Computed values

majindeite (Mg₂Mo₃O₈), Li incorporated on the Mg sublattice, 2b site (1/3, 2/3, 0), under the growth conditions most favorable for the defect; r²SCAN with HSE06 band edges (remark: further charges may be stable); E_f(q = 0, EF = E_VBM): 0.91 eV; E_f(q = -1, EF = E_VBM): 1.97 eV
cubic boron monoarsenide, Si incorporated on the B sublattice, under the most favorable growth conditions for the defect; r²SCAN with HSE06 band edges (remark: further charges may be stable); E_f(q = +1, EF = E_VBM): 0.92 eV; E_f(q = 0, EF = E_VBM): 2.70 eV
KNa2BO3 (Pmmn), interstitial H, in the growth that favours it most; r²SCAN with HSE06 band edges; E_f(q = +1, EF = E_VBM): -0.71 eV; E_f(q = 0, EF = E_VBM): 3.16 eV; E_f(q = -1, EF = E_VBM): 5.31 eV
MgMoN₂ (No. 194), Al incorporated on the Mg sublattice, under the most favorable growth conditions for the defect; r²SCAN with HSE06 band edges (remark: further charges may be stable); E_f(q = +1, EF = E_VBM): 0.30 eV; E_f(q = 0, EF = E_VBM): 1.51 eV